Calculated properties

Q: What does r²SCAN+rVV10 give for dipotassium diselenide (K2Se2) (P-62m, hexagonal)?
A: The magnetic moment per formula unit is 0.00 μB.

Q: What does r²SCAN give for Pd8B (Fm-3m, cubic)?
A: The total magnetic moment is 0.00 μB/formula unit.